Calculated properties

* tetragonal O4OsSc (space group I41md): HSE06 hybrid DFT conventional cell volume 272.4 Å³, number of formula units Z 4
* orthorhombic O5Ta2 (space group Pmmn): DFT (PBE) cell volume 198.4 Å³, number of atoms in the cell 14
* tetragonal AuFeNi (space group I4mm): r2SCAN meta-GGA unit cell volume 81.00 Å³, number of formula units Z 2
* monoclinic AsPSnSr2 (space group P21/m): r²SCAN+rVV10 volume of the unit cell (Z = 2) 303.5 Å³
* monoclinic Ca2KPb2Rb3 (space group Pm): DFT (PBEsol) conventional cell volume 394.8 Å³, number of formula units Z 1
* zircon (O4SiZr): HSE06 hybrid DFT volume of the unit cell (24 atoms) 261.1 Å³
* tetragonal Br4CsKPd (space group I-4m2): DFT (PBEsol) unit cell volume (14 atoms) 527.4 Å³, volume per atom 37.67 Å³
* triclinic Cl8Fe2Ra (space group P-1): r²SCAN+U+rVV10 cell volume (Z = 2) 653.8 Å³, volume per atom 29.72 Å³
* tetragonal As2Ga4PSb (space group P-4m2): HSE06 hybrid DFT unit cell volume 189.4 Å³, number of formula units Z 1
* Sc2AuGa3 (space group P3m1): r²SCAN+rVV10 cell volume V (6 atoms) 108.4 Å³, volume per atom 18.07 Å³
* Hg(OH)F (space group P212121): r²SCAN+D4 volume of the unit cell (Z = 4) 201.4 Å³, volume per atom 12.59 Å³
* HfZr2TiN4 (space group Pmm2): HSE06 hybrid DFT volume of the unit cell 89.58 Å³, number of formula units Z 1, volume per atom 11.20 Å³
* rhombohedral Al2Se3 (space group R-3c): r2SCAN meta-GGA volume of the unit cell (hexagonal axes, 30 atoms) 616.2 Å³
* tetragonal AsLiMg (space group I-4m2): r2SCAN meta-GGA unit cell volume 349.9 Å³, number of formula units Z 6
* tetragonal PbSnTe2 (space group P4/mmm): r2SCAN meta-GGA conventional cell volume 134.7 Å³, number of atoms in the cell 4, volume per atom 33.68 Å³
* tetragonal GeHf2 (space group I4/mcm): PET-OMat-S (machine-learned potential) volume of the unit cell (Z = 4) 233.2 Å³, volume per atom 19.43 Å³
* hexagonal TeZn (space group P63mc): DFT (PBE) unit cell volume (4 atoms) 117.3 Å³
* monoclinic AlMnO8W2 (space group Pc): r²SCAN+U unit-cell volume (24 atoms) 256.6 Å³
* trigonal Hf2S3Se (space group P3m1): PBE+D3(BJ) unit cell volume 135.1 Å³, number of atoms in the cell 6
* monoclinic Al3As2InP2 (space group Pm): PET-OMat-S+D3(BJ) (machine-learned potential) cell volume 181.6 Å³, number of formula units Z 1
* orthorhombic GeS2Sn (space group Pmc21): optB86b-vdW cell volume V (8 atoms) 180.1 Å³, volume per atom 22.51 Å³
* Ge2InSbTe5 (space group P-3m1): DFT-LDA volume of the conventional unit cell 511.1 Å³, number of atoms in the cell 18
* orthorhombic O3RbV (space group Pbcm): r2SCAN meta-GGA volume of the unit cell 344.2 Å³, number of atoms in the cell 20
* monoclinic BeLi2SiTe4 (space group C2): r2SCAN meta-GGA conventional cell volume (16 atoms) 440.6 Å³, volume per atom 27.54 Å³